Within rev-vdW-DF2, MnBi2P2I2 (R-3m) is found to have a unit-cell volume (hexagonal axes) of 581.0 Å³ and a number of formula units Z of 3. Within PET-OMat-S (machine-learned potential), Mn4Fe7RhSi4 (P-43m) is found to have a cell volume of 178.4 Å³ and a number of formula units Z of 1. GaAl3O6 (R3) was studied in PBEsol, where its unit cell volume (hexagonal axes) equals 265.3 Å³ and its number of formula units Z equals 3. CdZnTe2 (R3m) was studied in PBEsol, where its unit-cell volume (hexagonal axes) equals 743.2 Å³, its number of formula units Z equals 6 and its volume per atom equals 30.97 Å³. Within LDA, RuNi2AlC (P4/mmm) is found to have a unit cell volume (5 atoms) of 54.17 Å³. Within LDA, SnTi3C2Ge2 (P3m1) is found to have a unit-cell volume of 134.5 Å³ and a number of formula units Z of 1. Within r2SCAN, CaZnGe (P-6m2) is found to have a unit-cell volume (Z = 3) of 196.4 Å³ and a volume per atom of 21.82 Å³. Within PBE, LaYLu2O6 (P-3m1) is found to have a volume of the conventional unit cell (Z = 1) of 157.1 Å³. Mg4PAsI2 (P2/m) was studied in LDA, where its conventional cell volume (Z = 1) equals 185.1 Å³ and its volume per atom equals 23.14 Å³. zirconium digermanide (ZrGe2) (P21/m) was studied in HISS, where its cell volume V equals 107.3 Å³, its number of formula units Z equals 2 and its volume per atom equals 17.88 Å³. Within r2SCAN+rVV10, WFeBi2 (Pm) is found to have a volume of the unit cell of 1910 Å³, a number of formula units Z of 20 and a volume per atom of 23.87 Å³. CrCo2NiN (P4/mmm) was studied in BEEF-vdW, where its unit-cell volume equals 53.15 Å³, its number of atoms in the cell equals 5 and its volume per atom equals 10.63 Å³.